formula; space group; theory; result
orthorhombic AsO4P; No. 62; r2SCAN+rVV10; "occupation n_4s per As atom 1.5; arsenic 4s band centre (filled states only, valence band top at zero) -6.57 eV; occupation n_4p per As atom 1.6; arsenic 4p band centre (filled states only, valence band top at zero) -4.15 eV; occupation n_3p per P atom 1.1; phosphorus 3p band centre (filled states only, valence band top at zero) -5.31 eV"
parageorgbokiite (Cl2Cu5O8Se2); -; r2SCAN+U; "occupation n_2p per O atom 5.0; oxygen 2p band centre (filled states only, valence band top at zero) -3.47 eV"
monoclinic Ba3Ce2N6U; No. 12; r²SCAN; "occupation n_6d per U atom 1.9; E_F-referenced center of mass of the occupied U 6d partial DOS -3.22 eV; occupation n_5f per U atom 2.6; E_F-referenced center of mass of the occupied U 5f partial DOS -1.67 eV; occupation n_2p per N atom 4.0; E_F-referenced center of mass of the occupied N 2p partial DOS -2.59 eV"
monoclinic Ba2ClF7MnNi; No. 11; r2SCAN+U; "occupation n_3p per Cl atom 5.7; chlorine 3p band centre (filled states only, valence band top at zero) -2.85 eV; occupation n_2p per F atom 5.8; fluorine 2p band centre (filled states only, valence band top at zero) -4.05 eV"
monoclinic C2H2N4O12; No. 14; r2SCAN+rVV10; "occupation n_2p per O atom 4.3; oxygen 2p band centre (filled states only, valence band top at zero) -3.01 eV"
orthorhombic ordered SrGe1.5Si0.5; No. 69; r²SCAN; "occupation n_4s per Ge atom 1.5; E_F-referenced center of mass of the occupied Ge 4s partial DOS -8.47 eV; occupation n_4p per Ge atom 3.2; E_F-referenced center of mass of the occupied Ge 4p partial DOS -2.92 eV; occupation n_3p per Si atom 3.1; E_F-referenced center of mass of the occupied Si 3p partial DOS -3.46 eV"
orthorhombic ErGeRu; No. 62; r²SCAN; "occupation n_4p per Ge atom 2.8; E_F-referenced center of mass of the occupied Ge 4p partial DOS -3.21 eV"
monoclinic Ba2CoN2; No. 12; r²SCAN; "occupation n_5p per Ba atom 5.9; barium 5p band centre (filled states only, valence band top at zero) -13.58 eV; occupation n_3d per Co atom 7.4; cobalt 3d band centre (filled states only, valence band top at zero) -2.80 eV; occupation n_2p per N atom 4.5; nitrogen 2p band centre (filled states only, valence band top at zero) -3.05 eV"